Within r2SCAN + SOC, BaZn2P2 (space group I4/mmm) (remark: The undoped crystal's own electrons and holes change the coefficient by 10 μV/K or more up to 10¹⁸ per cm³ at 300 K, up to 10¹⁹ at 600 K and up to 10²⁰ at 900 K, and the second set's often at heavier doping and lower temperature too. Those values, of which some even have their sign reversed, hang on the gap, and on giving electrons and holes the same relaxation time. r2SCAN usually makes a gap too narrow. HSE06 gives these bands a gap of 0.53 eV) is found to have an undoped Seebeck coefficient at room temperature in the density-of-states scattering model of -131 μV/K, an undoped Seebeck coefficient at 600 K in the density-of-states scattering model of -126 μV/K and an undoped Seebeck coefficient at 900 K in the density-of-states scattering model of -127 μV/K.